First-principles data

Crystal  Space group  System  Functional  Result
SrCa2N2  P-3m1  electrons  HSE06+SOC  S at carrier concentration 1e+18 cm⁻³ and T = 600 K -427 μV/K; S at carrier concentration 1e+19 cm⁻³ and T = 600 K -238 μV/K; S at carrier concentration 1e+20 cm⁻³ and T = 600 K -123 μV/K; S at carrier concentration 1e+21 cm⁻³ and T = 600 K -105 μV/K
alpha-B  -  holes  r2SCAN+SOC  S at carrier concentration 1e+18 cm⁻³ and T = 600 K 482 μV/K; S at carrier concentration 1e+19 cm⁻³ and T = 600 K 287 μV/K; S at carrier concentration 1e+20 cm⁻³ and T = 600 K 121 μV/K